Calculated properties

r2SCAN gives the Ti-Mo-Pt compound TiMoPt2 (space group Pmma) a conventional cell volume (16 atoms) of 242.9 Å³.
PET-OMat-S (machine-learned potential) predicts that MgSn2HgSe4 (space group P2/m) has a conventional cell volume of 202.9 Å³, a number of formula units Z of 1 and a volume per atom of 25.36 Å³.
r2SCAN predicts that vanadium rhenium boride (VRe2B) (space group Cmcm) has a conventional cell volume (16 atoms) of 192.3 Å³ and a volume per atom of 12.02 Å³.
PET-OMat-S (machine-learned potential) predicts that Ru3PtPdNi7 (space group Fmmm) has a conventional cell volume (96 atoms) of 1191 Å³.
r2SCAN predicts that Pt4In (space group P4/m) has a conventional cell volume of 320.2 Å³, a number of atoms in the cell of 20 and a volume per atom of 16.01 Å³.
r2SCAN predicts that platinum nickel silicide (PtNiSi2) (space group Pmn2_1) has a conventional cell volume (8 atoms) of 108.7 Å³.
HSE06+D3 gives 3R-Lu2CCl2 a conventional cell volume (hexagonal axes, 15 atoms) of 310.9 Å³.
r2SCAN+rVV10 predicts that potassium magnesium uranium sulfide (K2MgUS4) (space group P2/m) has a conventional cell volume (Z = 1) of 196.4 Å³.
PBEsol gives IrPd (space group P4/mmm) a conventional cell volume (2 atoms) of 28.47 Å³ and a volume per atom of 14.23 Å³.
MACE-MPA-0 (machine-learned potential) gives SrPbHfTiO6 (space group Pmmm) a conventional cell volume (Z = 1) of 133.4 Å³.
PET-MAD-S 1.6 (machine-learned potential) predicts that the Ba-Zn-Al-Ga compound BaZn2AlGa4 (space group Immm) has a conventional cell volume of 321.0 Å³ and a number of formula units Z of 2.
HSE06 gives samarium indium sulfide (SmInS2) (space group R-3m) a conventional cell volume (hexagonal axes, 12 atoms) of 323.9 Å³ and a volume per atom of 26.99 Å³.
r2SCAN gives SrYCuSeS2 (space group Cmcm) a conventional cell volume (Z = 4) of 555.1 Å³.
r2SCAN gives TaIr3Al2 (space group Pmma) a conventional cell volume (12 atoms) of 175.2 Å³.
GFN1-xTB (tight binding) predicts that wurtzite GaN (space group P6_3mc) has a conventional cell volume of 51.83 Å³ and a number of formula units Z of 2.
PBE predicts that titanium oxide (TiO2) (space group Fd-3m) has a conventional cell volume (Z = 8) of 593.5 Å³ and a volume per atom of 24.73 Å³.
GAM gives Ti4CoSi (space group I422) a conventional cell volume (Z = 2) of 177.3 Å³.
PBEsol predicts that indium tin bismuth telluride (In5SnBi3Te) (space group P1) has a conventional cell volume (Z = 1) of 371.0 Å³.
LDA predicts that wurtzite InN has a conventional cell volume (4 atoms) of 59.93 Å³ and a volume per atom of 14.98 Å³.
HSE06 predicts that In3Ga2P3Sb2 (space group R3m) has a conventional cell volume (hexagonal axes) of 809.2 Å³ and a number of formula units Z of 3.
r2SCAN+rVV10 predicts that C52H46Se4 (space group P-1) has a conventional cell volume (102 atoms) of 1131 Å³.
PET-OMat-S (machine-learned potential) gives NiPd5In4 (space group C2/m) a conventional cell volume (Z = 2) of 383.3 Å³.
r2SCAN+U gives pseudobrookite CoTi2O5 a conventional cell volume (32 atoms) of 367.4 Å³ and a volume per atom of 11.48 Å³.
PET-MAD-S 1.6 (machine-learned potential) predicts that Bi2Sb2Se3Te3 (space group Cm) has a conventional cell volume of 659.2 Å³ and a number of formula units Z of 2.
SevenNet-0 (machine-learned potential) gives Zr4GeAlC2 (space group P-6m2) a conventional cell volume (Z = 1) of 138.1 Å³.
r2SCAN+U gives chromium protactinium fluoride (CrPaF7) (space group Imma) a conventional cell volume (36 atoms) of 659.9 Å³.
r2SCANh gives CdSc2S4 thiospinel a conventional cell volume (56 atoms) of 1249 Å³ and a volume per atom of 22.30 Å³.
PBEsol gives In4BP2As3 (space group R3m) a conventional cell volume (hexagonal axes, Z = 3) of 725.2 Å³.
r2SCAN gives the Fe-Ni compound Fe2Ni3 (space group C2/m) a conventional cell volume of 110.4 Å³ and a number of atoms in the cell of 10.
rev-vdW-DF2 predicts that GeSnSTe (space group Amm2) has a conventional cell volume (8 atoms) of 207.4 Å³.
PBEsol predicts that rhombohedral GeTe has a conventional cell volume (hexagonal axes, 6 atoms) of 156.2 Å³.
r2SCAN predicts that Ca2N (space group R-3m) has a conventional cell volume (hexagonal axes, 9 atoms) of 215.7 Å³.